Simulation summary

At the a dielectric-dependent hybrid with spin–orbit coupling level, the interface of PbTiO3 with Sr0.5Pb0.5HfO3, pseudomorphic on PrScO3(001) (remark: this method failed a lab check: barrier for electrons) shows a conduction band offset of the second layer with respect to the first layer of 1.559 eV.
According to HSE06 with spin–orbit coupling, the interface of Al0.375Ga0.625N with Al0.0625Ga0.9375N, pseudomorphic on AlN(0001) has a conduction band offset of the second layer with respect to the first layer of -0.373 eV, a theoretical band gap of the first layer of 4.133 eV and a theoretical band gap of the second layer of 3.453 eV.